First-principles data

Task: estimate the r2SCAN+rVV10 result for ZrRb3S3 (C2/m).
Answer: mean Bader atomic volume of rubidium 30.2 Å3, mean Bader atomic volume of zirconium 18.7 Å3 and mean Bader atomic volume of sulfur 40.7 Å3

Task: estimate the hybrid DFT (HSE06) result for K2CoO3 (Cmce).
Answer: theoretical bandgap energy 3.12 eV

Q: What does HISS give for TaCuAl (Imma)?
A: The lowest optical phonon frequency at Γ (imaginary shown as negative) is 123.8 cm-1.

Q: What does HSE12s give for CoSrSi (P4/nmm)?
A: The average volume per atom is 22.8 A^3/atom.

Task: estimate the hybrid DFT (HSE06) result for H at an interstitial site in Ti2BaO5 (Pnma).
Answer: (+1/0) CTL above the VBM 3.74 eV and donor ionization energy (+1/0) 0.79 eV

Task: estimate the DFT (r2SCAN) result for Ir5PtS8 (F-43m).
Answer: average volume per atom 17.1 A^3/atom

Task: estimate the DFT (r2SCAN) result for the MnSb3(211) surface (Im-3).
Answer: γ_surf 0.53 J/m^2

Task: estimate the r2SCAN+rVV10 with HSE06 band edges result for a F-for-Se substitution in B3 MgSe (in the growth regime where the defect forms most readily).
Answer: defect formation enthalpy with the Fermi energy at midgap 1.02 eV

Q: What does r2SCAN with HSE06 band edges give for a P-for-Se substitution in LiGeSe2 (P-1) (most favourable growth environment for this defect, position 2i, (x, y, z) = (0.29, 0.78, 0.4)) (remark: further charges may be stable)?
A: The E_form at the VBM (q = 0) is 1.09 eV and the E_form at the VBM (q = -1) is 1.86 eV.

Task: estimate the DFT (r2SCAN) result for a substitutionally disordered alloy of Sr1.5Ba0.5Nb5O9 (P4/mmm).
Answer: E_form -2.80 eV/atom

Task: estimate the DFT (r2SCAN) result for ordered Mg0.8Zn0.2Pd (P4/mmm).
Answer: imaginary part of the interband dielectric function at 3 eV 7.2 and imaginary part of the interband dielectric function at 5 eV 4.6

Task: estimate the hybrid DFT (HSE06) result for an Al-for-Si substitution in Y2BaSi2O7F2 (P-1) (Wyckoff site 2i, x = 0.27, y = 0.93, z = 0.22) (remark: further charges may be stable).
Answer: acceptor ionization energy (0/−1) 0.80 eV and (0/−1) CTL below the CBM 6.13 eV

Q: What does DFT (r2SCAN) give for NiAs-type PtSn (P63/mmc) (+1.5% biaxial strain in the (0001) plane, other dimensions held)?
A: The lowest optical phonon frequency at Γ (imaginary shown as negative) is 64.72 cm-1.

Q: What does TASK give for Re substituting for Sn in FeSn2 (I4/mcm) (1 in 16) (remark: not the ground state)?
A: The density of states N(E) averaged over approximately E_F ± 0.4 eV is 0.524 states/eV per atom, the electron spin polarization in an energy window around E_F is -33.58 %, the total spin moment m_s of the cell is 18.84 μ_B and the maximum atom-resolved spin moment is 2.557 μ_B.

Task: estimate the hybrid DFT (HSE06) result for AlB2N3 (I-4m2) (+2.25% biaxial strain in the (110) plane).
Answer: theoretical E_g (direct) 5.045 eV

Q: What does DFT (r2SCAN) give for Au4Ag2Sr3 (C2/m)?
A: The number of 4d electrons per silver atom in filled states is 9.9, the mean energy of the filled silver 4d states measured from the Fermi level is -4.87 eV, the number of 5d electrons per gold atom in filled states is 9.8 and the mean energy of the filled gold 5d states measured from the Fermi level is -4.51 eV.